Simulation summary

formula & symmetry & functional & Young's modulus E in the Hill approximation [GPa] & c11 [GPa] & c12 [GPa] & c13 [GPa] & c33 [GPa] & c44 [GPa] \\
\hline
tetragonal Ca2CrO3Cl & P4/nmm & rVV10 & 124.6 & 198.8 & 67.42 & 47.80 & 89.91 & 42.73 \\